compound & space group & case & method & remark & ΔHf (EF = E_VBM + Eg/2) [eV] \\
\hline
Ba2Nb2O7 & Cmc21 & interstitial O, in the growth that favours it most & r²SCAN with HSE06 band edges & further charges may be stable & 2.25 \\
Cu2ZnSiS4 (copper zinc silicon sulfide) & #7 & P substituting for Si, at the defect's most favorable μ limit & r²SCAN with HSE06 band edges & - & 1.34 \\
Sr5CaAl2O8F2 & Fmm2 & interstitial H, in the growth that favours it most & r²SCAN with HSE06 band edges & - & 0.99 \\
Y3ScO6 & #36 & Cl substituting for O, 8b site (0.16, 0.01, 0.27), under growth conditions most favorable to the defect & r²SCAN with HSE06 band edges & further charges may be stable & 0.16 \\
KAgO & #139 & Cl substituting for O, at the defect's most favorable μ limit & r²SCAN with HSE06 band edges & - & 2.58 \\
Mg4TeSe2S & #115 & H interstitial, at the defect's most favorable μ limit & r²SCAN+rVV10 with HSE06 band edges & - & 1.64 \\
anti-La2O3-type Mg3Sb2 & - & N substituting for Sb, at the defect's most favorable μ limit & r²SCAN+rVV10 with HSE06 band edges & - & 1.61 \\
Na2Cu2ZrS4 & #12 & F substituting for S, 4i, frac. coords. 0.49 0 0.25, growth conditions minimizing the defect's E_form & r²SCAN with HSE06 band edges & further charges may be stable & 1.14 \\
ErMoO4Cl & #12 & F substituting for O, Wyckoff 8j, (x, y, z) = (0.2, 0.31, 0.15), defect E_f minimized over growth conditions & r²SCAN with HSE06 band edges & - & 0.82 \\
CsErZnSe3 & #63 & Cs-on-Er antisite defect, at the defect's most favorable μ limit & r²SCAN+rVV10 with HSE06 band edges & further charges may be stable & 1.81 \\
Ba2PtZrO6 & #225 & Cr substituting for Zr, at the defect's most favorable μ limit & r²SCAN with HSE06 band edges & further charges may be stable & 1.84 \\
Ba5Sb4 & #64 & Sb monovacancy, 8f site at (0, 0.11, 0.61), most favorable growth conditions for the defect & r²SCAN+rVV10 with HSE06 band edges & further charges may be stable & 0.69 \\
K3(SeO4)F & #140 & O monovacancy, at the defect's most favorable μ limit & r²SCAN with HSE06 band edges & further charges may be stable & 0.25 \\
Ca2Al2Hf2O9 & Pbcn & N on O's site, site 4c at 0 0.48 0.25, in the growth that favours it most & r²SCAN with HSE06 band edges & - & 1.35 \\
Ag2InAlTe4 & #82 & H interstitial, at the defect's most favorable μ limit & r²SCAN+rVV10 with HSE06 band edges & - & 1.86 \\
MgZnO2 & #26 & Mg-on-Zn antisite defect, at the defect's most favorable μ limit & r²SCAN with HSE06 band edges & - & 0.15 \\
Hf3O3N2 & Cm & Hf vacancy, site 2a at 0.72 0 0.87, in the growth that favours it most & r²SCAN with HSE06 band edges & - & 5.93 \\
Ag2SnGeS4 & #31 & Dy substituting for Sn, at the defect's most favorable μ limit & r²SCAN with HSE06 band edges & further charges may be stable & 1.44 \\
minrecordite (CaZn(CO3)2) & - & La substituting for Ca, at the defect's most favorable μ limit & r²SCAN with HSE06 band edges & - & 0.79 \\
BiCuW2O8 & #2 & O self-interstitial, at the defect's most favorable μ limit & r²SCAN with HSE06 band edges & further charges may be stable & 0.50 \\
BaMg(CO3)2 (barium magnesium carbonate) & #148 & Al substituting for Mg, at the defect's most favorable μ limit & r²SCAN with HSE06 band edges & further charges may be stable & 0.50 \\
Cu2CdSnSe3S & #8 & F substituting for S, at the defect's most favorable μ limit & r²SCAN with HSE06 band edges & - & 0.98 \\
Sc4C3 & I-43d & interstitial Li, in the growth that favours it most & r²SCAN with HSE06 band edges & - & 3.10 \\
perovskite yttrium scandate & - & O self-interstitial, at the defect's most favorable μ limit & r²SCAN with HSE06 band edges & - & 1.00 \\